Simulation summary

compound	symmetry	functional	N(EF) [per eV per atom]
HfCoRhSn	F-43m	r²SCAN	0.15